Calculated properties

With r2SCAN meta-GGA, we obtain for Ti6PdAu (Pm-3) a lattice constant a of 5.063 Å. With r2SCAN meta-GGA, we obtain for MnFeNi4Ga2 (P4/mmm) a lattice constant a of 3.808 Å, a lattice constant c of 6.519 Å, a density of 8.520 g/cm³, a mean distance to the nearest neighbour of 2.493 Å, a shortest distance from Mn to its first shell of neighbours of 2.533 Å and a longest distance from Mn to its first shell of neighbours of 2.693 Å.